We ran r²SCAN+rVV10 on BaSiTe3 (P-1) and found that its elastic constant (C11) is 28.5 GPa, its elastic constant (C12) is 15.0 GPa, its elastic constant (C13) is 16.3 GPa, its elastic constant (C22) is 40.7 GPa, its elastic constant (C23) is 8.6 GPa and its elastic constant (C33) is 42.2 GPa. We ran r²SCAN+rVV10 on Ca2NiRh intermetallic (R3m) and found that its field gradient Vzz (Ni) is -4.06 ×10²¹ V/m², its field gradient's asymmetry (Ni) is 0.00, its quadrupole coupling size (Ni) is 15.9 MHz, its highest NQR line (Ni) is 7.94 MHz, its field gradient Vzz (Rh) is -0.34 ×10²¹ V/m² and its field gradient's asymmetry (Rh) is 0.00. We ran optB88-vdW on the potassium tantalum selenide KTaSe2 (P6_3/mmc) and found that its elastic Debye temperature is 284.2 K. We ran r²SCAN+U on the strontium yttrium neptunium oxide Sr2YNpO6 (P2_1/c) and found that its net moment is 0.00 μB per atom.